DFT results

## GeSiTeSe glass (atomic ratio Ge:Si:Te:Se = 6:15:25:54)
r²SCAN+rVV10 results
remark: a learned potential made the glass; this method failed its lab check; its conductivities tend to be low
Allen-Feldman thermal conductivity at 300 K: 0.121 W/(m K)
thermal diffusivity at 300 K: 0.103 mm²/s